- hexagonal BaScGeH [P-6m2, no. 187]: PET-MAD-S 1.6 (machine-learned potential) unit cell volume 91.72 Å³, number of atoms in the cell 4, volume per atom 22.93 Å³
- tetragonal EuP2O4I [P4/mmm, no. 123]: r2SCAN unit cell volume (Z = 1) 124.1 Å³
- monoclinic YZr15Si16 [Cm, no. 8]: r2SCAN unit cell volume 1144 Å³, number of formula units Z 2
- Ru3Ir2Co [C2/m]: PBEsol cell volume V (Z = 2) 157.0 Å³, volume per atom 13.09 Å³
- β′-CuZn: LDA unit cell volume 23.67 Å³, number of formula units Z 1, volume per atom 11.84 Å³
- monoclinic Ta6WB7 [C2/m, no. 12]: LDA unit cell volume (Z = 2) 320.8 Å³
- Ni2SiP3 [Pm]: r2SCAN unit cell volume (Z = 1) 82.74 Å³
- monoclinic KZnBr3·2H2O [P21/c, no. 14]: r2SCAN volume of the unit cell (44 atoms) 818.4 Å³
- Ba2Rh2Si [R-3m]: HSE06 cell volume (hexagonal axes) 456.2 Å³, number of atoms in the cell 15, volume per atom 30.41 Å³
- monoclinic LaWN3 [C2/m, no. 12]: r2SCAN unit cell volume (Z = 8) 780.0 Å³
- rhombohedral BaSrO2 [R-3m, no. 166]: r2SCAN unit cell volume (hexagonal axes) 229.9 Å³, number of formula units Z 3, volume per atom 19.16 Å³
- monoclinic K2TeBr6 [P21/c, no. 14]: r²SCAN+rVV10 cell volume 594.4 Å³, number of atoms in the cell 18
- tetragonal RaMgBiSb [P4/nmm, no. 129]: r²SCAN+rVV10 unit cell volume 279.0 Å³, number of formula units Z 2
- cubic Hf3TaP [Pm-3m, no. 221]: HSE06 conventional cell volume 108.3 Å³, number of formula units Z 1, volume per atom 21.67 Å³
- orthorhombic BrF [Cmc21, no. 36]: r²SCAN+rVV10 unit cell volume 175.8 Å³, number of atoms in the cell 8
- ZrNbMo [P3m1]: r²SCAN+rVV10 unit cell volume 55.50 Å³, number of formula units Z 1